Simulation summary

FeB<sub>31</sub>N<sub>32</sub> in C2, No. 5 / r2SCAN+rVV10 / volume of the unit cell: 1156 Å³ / number of atoms in the cell: 128
Sn<sub>2</sub>SSe in R-3m, No. 166 / PBEsol / unit cell volume (hexagonal axes): 599.3 Å³ / number of formula units Z: 6 / volume per atom: 24.97 Å³
Al<sub>4</sub>Ru<sub>5</sub>W in P4/mmm, No. 123 / MACE-MPA-0 (machine-learned potential) / unit-cell volume: 138.9 Å³ / number of formula units Z: 1
Pt2AuCu in P63/mmc / PBEsol / cell volume V: 117.8 Å³ / number of atoms in the cell: 8
TiZrGe<sub>2</sub> in R-3m, No. 166 / PET-OMAD-S (machine-learned potential) / unit cell volume (hexagonal axes): 218.3 Å³ / number of formula units Z: 3 / volume per atom: 18.20 Å³
Hg<sub>5</sub>SeTe<sub>4</sub> in I4/mmm, No. 139 / PBEsol / unit cell volume (20 atoms): 527.6 Å³ / volume per atom: 26.38 Å³
TiZrIn<sub>4</sub>Se<sub>10</sub> in P1, No. 1 / r2SCAN+rVV10 / volume of the conventional unit cell: 417.4 Å³ / number of formula units Z: 1
Au<sub>2</sub>CaKSb<sub>2</sub> in P-3m1, No. 164 / r2SCAN+rVV10 / volume of the unit cell: 170.2 Å³ / number of atoms in the cell: 6
MnPSe<sub>4</sub> in C2/m, No. 12 / rVV10 / unit-cell volume: 261.6 Å³ / number of atoms in the cell: 12
ZnCdMg<sub>2</sub>Se<sub>2</sub>S<sub>2</sub> in Amm2, No. 38 / HSE06 / volume of the conventional unit cell: 389.3 Å³ / number of formula units Z: 2 / volume per atom: 24.33 Å³
MgP<sub>2</sub> in I4<sub>1</sub>22, No. 98 / PET-OMAD-S (machine-learned potential) / volume of the unit cell (Z = 4): 254.7 Å³ / volume per atom: 21.23 Å³
CdLi<sub>4</sub>P<sub>2</sub> in R-3m, No. 166 / BLYP / unit-cell volume (hexagonal axes, Z = 3): 426.0 Å³